CaCO3-IIIb in P-1 by r2SCAN => total magnetic moment per formula unit 0.00 μB
GePtSe in Pca2_1, no. 29 by r²SCANh => total magnetic moment per formula unit 0.00 μB
C2CdO6Rb2 in R-3m, no. 166 by r2SCAN => total magnetic moment per formula unit 0.00 μB
FHNa6Se2 in Fm-3m, no. 225 by r²SCAN+rVV10 => total magnetic moment per formula unit 0.00 μB
CN4Ti8 in P-4m2, no. 115 by PBEsol => total magnetic moment per formula unit 0.00 μB
Co5Zr in F-43m, no. 216 by HSE06 => total magnetic moment per formula unit 8.07 μB
TlAgTe in Pnma by HSE06 => total magnetic moment per formula unit 0.00 μB
CrAg3S4 in P-43m by HSE06 (remark: another spin order may be lower) => total magnetic moment per formula unit 1.37 μB
B2Ir2Zn in I4/mmm, no. 139 by r2SCAN => total magnetic moment per formula unit 0.00 μB
Fe5Ta4Ti in P4/mmm, no. 123 by LDA => total magnetic moment per formula unit 3.47 μB
Al3Ga7Ge13Sr4 in P-43n, no. 218 by r2SCAN => total magnetic moment per formula unit 0.00 μB
CaNa8O12PdSc4 in P-1, no. 2 by r²SCAN+rVV10 => total magnetic moment per formula unit 0.00 μB
In3Se4 in R-3m, no. 166 by PBEsol => total magnetic moment per formula unit 0.00 μB
cesium chromium tribromide in C2/c, no. 15 by PBE => total magnetic moment per formula unit 0.00 μB
AcInPt2 in Pnma, no. 62 by r2SCAN => total magnetic moment per formula unit 0.00 μB
YGeCl in P4/nmm by r²SCAN+rVV10 => total magnetic moment per formula unit 0.00 μB
Cl6Li2Re in R-3, no. 148 by HSE06 (remark: other calculations of this phase find no net moment) => total magnetic moment per formula unit 3.00 μB
In3P4Tl in P-43m, no. 215 by r2SCAN => total magnetic moment per formula unit 0.00 μB
DyMn2Si2 in I4/mmm, no. 139 by r2SCAN (remark: 4f moments left out) => total magnetic moment per formula unit 0.00 μB
La2SbTe3 in P-4m2, no. 115 by r²SCAN+rVV10 => total magnetic moment per formula unit 0.00 μB
Ba12MgAu5 in Immm by r2SCAN => total magnetic moment per formula unit 1.08 μB
hexagonal vanadium disilicide by r2SCAN (remark: the magnetic order is undecided) => total magnetic moment per formula unit 0.20 μB
FeNi3 in R-3m, no. 166 by r2SCAN => total magnetic moment per formula unit 4.98 μB
Mn6InGa3Al2 in Cm by PBEsol (remark: another spin order may be lower) => total magnetic moment per formula unit 14.55 μB
HfNb3Se2 in C2/m, no. 12 by r²SCAN+rVV10 => total magnetic moment per formula unit 0.00 μB
GaHf2Sb in P2_1, no. 4 by r²SCAN+rVV10 => total magnetic moment per formula unit 0.00 μB
Cs2Ge2O7Si in Cc, no. 9 by r²SCAN+rVV10 => total magnetic moment per formula unit 0.00 μB
O4TaTl3 in P6_3, no. 173 by r²SCAN+rVV10 => total magnetic moment per formula unit 0.00 μB
LaTi4(PO4)6 in P1 by r²SCAN+U => total magnetic moment per formula unit 1.00 μB
CoNiO6Ti2 in R3, no. 146 by r²SCAN+U => total magnetic moment per formula unit 0.00 μB
Mn2O21S6 in R3, no. 146 by r2SCAN => total magnetic moment per formula unit 8.00 μB
monoclinic tungsten dioxide by HSE06+D3 => total magnetic moment per formula unit 0.00 μB